La3GeCl3 (110) (I4_132, #214) by r²SCAN → r2SCAN molecular adsorption energy of CH4 -0.23 eV
ZnHfN2 (11-20) (P3m1, #156) by r²SCAN → r2SCAN molecular adsorption energy of CH4 -0.19 eV